1. Sc(AsF$_{6}$)F$_{2}$ (space group No. 2): HSE06+D3 volume of the unit cell (Z = 2) 320.6 Å³
2. NaCl-type strontium selenide: PBEsol unit-cell volume 239.0 Å³, number of atoms in the cell 8, volume per atom 29.88 Å³
3. Hg2SSe (space group P3m1): PBEsol unit cell volume 109.0 Å³, number of formula units Z 1, volume per atom 27.25 Å³
4. WAlO$_{4}$ (space group No. 65): PBEsol cell volume V (12 atoms) 119.3 Å³, volume per atom 9.944 Å³